Simulation summary

Compound; Space group; Functional; Remark; Mean atomic volume [Å3/atom]
IrMn5; No. 12; MACE-MPA-0 (machine-learned potential); not the ground state; 12.0
PdRh2V2; No. 127; r²SCAN; -; 14.2